DFT results

Task: estimate the r²SCAN result for a LaPt<sub>2</sub>/4H-SiC(0001) Schottky junction.
Answer: interfacial energy σ 1.00 J m⁻²

Task: estimate the r²SCAN result for WSi2 on Si(110), with segregated Li.
Answer: interfacial energy σ 1.46 J m⁻²

Task: estimate the r²SCAN result for an YCu<sub>2</sub>/aluminum nitride (000-1) Schottky junction.
Answer: interfacial energy σ 1.33 J m⁻²

Q: What does r²SCAN give for a rhodium germanide/cadmium sulfide (000-1) Schottky junction?
A: The interfacial energy σ is 1.34 J m⁻².

Q: What does r²SCAN give for Os on SiGe(001)?
A: The interfacial energy σ is 1.51 J m⁻².

Q: What does r²SCAN give for a Gd<sub>3</sub>Si<sub>5</sub>/diamond(110) Schottky junction?
A: The interfacial energy σ is 3.47 J m⁻².

Q: What does r²SCAN give for a C<sub>49</sub>-TiSi<sub>2</sub>/silicon(110) Schottky junction, with segregated Pt?
A: The interfacial energy σ is 0.69 J m⁻².

Q: What does r²SCAN give for a PtSn/gallium nitride (0001) Schottky junction?
A: The interfacial energy σ is 1.75 J m⁻².

Q: What does r²SCAN give for a Ca<sub>5</sub>Ge<sub>3</sub>/SiGe(110) Schottky junction?
A: The interfacial energy σ is 0.344 J m⁻².

Task: estimate the r²SCAN result for a pentatitanium trisilicide/silicon(111) Schottky junction.
Answer: interfacial energy σ 1.16 J m⁻²

Q: What does r²SCAN give for a TiRh<sub>3</sub>/β-Ga<sub>2</sub>O<sub>3</sub>(100) Schottky junction?
A: The interfacial energy σ is 0.29 J m⁻².

Task: estimate the r²SCAN result for TaSi2 on Si(110), with segregated H.
Answer: interfacial energy σ 1.50 J m⁻²

Task: estimate the r²SCAN result for a Ca<sub>5</sub>Si<sub>3</sub>/SiGe(100) Schottky junction.
Answer: interfacial energy σ 0.00 J m⁻²

Q: What does r²SCAN give for a ZrCu<sub>5</sub>/silicon(110) Schottky junction?
A: The interfacial energy σ is 0.46 J m⁻².

Task: estimate the r²SCAN result for RhIn on CdTe(110).
Answer: interfacial energy σ 0.76 J m⁻²

Task: estimate the r²SCAN result for a samarium/AlGaSb<sub>2</sub>(110) Schottky junction.
Answer: interfacial energy σ -2.35 J m⁻²

Q: What does r²SCAN give for Mo2C on Ge(110)?
A: The interfacial energy σ is 1.56 J m⁻².

Q: What does r²SCAN give for a Pd<sub>2</sub>Ge/InGaAs<sub>2</sub>(001) Schottky junction?
A: The interfacial energy σ is 0.97 J m⁻².

Task: estimate the r²SCAN result for a TiRe/zinc telluride (110) Schottky junction.
Answer: interfacial energy σ 0.43 J m⁻²

Task: estimate the r²SCAN result for a PdCu<sub>3</sub>/silicon(110) Schottky junction.
Answer: interfacial energy σ -0.12 J m⁻²

Task: estimate the r²SCAN result for a ZrMo<sub>2</sub>/6H-SiC(000-1) Schottky junction.
Answer: interfacial energy σ 0.52 J m⁻²

Q: What does r²SCAN give for BaGe6 on Si(001)?
A: The interfacial energy σ is 0.39 J m⁻².

Q: What does r²SCAN give for a Nb<sub>3</sub>Os/silicon(110) Schottky junction?
A: The interfacial energy σ is 0.25 J m⁻².

Task: estimate the r²SCAN result for BaSi6 on Si(001).
Answer: interfacial energy σ 0.283 J m⁻²